With r²SCAN, we obtain for LiAlSi2O6·H2O (P1) an E_form of -2.57 eV atom⁻¹.

Calculations on orthorhombic AcRu2B2 (#70) with r²SCAN yield an E_form of -0.53 eV atom⁻¹.